crystal	space group	case	method	remark	result
Rh2Al3	P-3m1	-	DFT-PBEsol	-	average volume per atom 15 Å³ per atom
K2ScPuO6	Fm-3m	-	DFT (r2SCAN)	-	modulus of the Pu atomic spin moment with SO coupling 1.07 Bohr magnetons
Pb11SnAu2Ni6	Pm	-	r²SCAN+rVV10	-	density of states N(E) averaged over approximately EF ± 0.4 eV 0.457 states/eV per atom
SrLi2Na2P2	R-3m	-	DFT-PBEsol	-	lowest q = 0 optical phonon frequency ν_opt (minus sign if imaginary) 105.1 cm^-1
ordered ZnTe0.5Se0.5	P-4m2	-	r²SCAN+rVV10	-	⟨q_Bader⟩(Zn) 0.71 e; ⟨q_Bader⟩(Te) -0.60 e; ⟨q_Bader⟩(Se) -0.83 e
NaLiFePO4F	Pnma	-	r²SCAN+U	-	sodium electric field gradient (Vzz) 0.98 ×10²¹ V/m²; ηQ(Na) 0.63; Na quadrupolar coupling constant CQ (absolute value) 2.48 MHz; highest-frequency Na NQR line 1.32 MHz
amorphous Si50Li25Sr25 oxide	-	-	r²SCAN+rVV10	a learned potential made the glass	mean Born charge of Li 1.04 e; mean Born charge of O -1.72 e; mean Born charge of Si 3.00 e; mean Born charge of Sr 2.41 e
Ba2ScTeO6	Fm-3m	-	DFT (r2SCAN)	-	average volume per atom 14 Å³ per atom
Gd3NCl6	P-1	-	DFT (r2SCAN)	-	NN Gd–N separation 2.23 Å; NN Gd–Cl separation 2.67 Å
AuFeY4	C2/c	-	DFT (r2SCAN)	-	modulus of the Y atomic spin moment with SO coupling 0.26 Bohr magnetons; modulus of the Fe atomic spin moment with SO coupling 2.38 Bohr magnetons
TiGeO4	I-4m2	-	DD-RSH-CAM	-	calculated min. direct gap 5.632 eV
ZrLu2O5	C2/c	-	AK13	-	effective mass of electrons 2.13 m₀
monolayer BN stacked on monolayer WTeS	-	-	r²SCAN+rVV10	-	areal binding energy 17.4 meV Å⁻²; van der Waals gap 3.40 Å; potential step due to the interface dipole -0.146 eV
PtBaAs	I41md	-	r²SCAN+rVV10	-	mean Ba Bader volume 24.7 Å^3; mean Pt Bader volume 26.6 Å^3; mean As Bader volume 23.9 Å^3
ZnCu2SiTeS3(001)	Cm	-	DFT (r2SCAN)	may be polar	surface formation energy 0.9 J m-2
OsLa2O5	I4/m	189Os Mössbauer spectrum	DFT (r2SCAN)	-	δ(Os) relative to the ¹⁸⁹Ir source -1.37 mm/s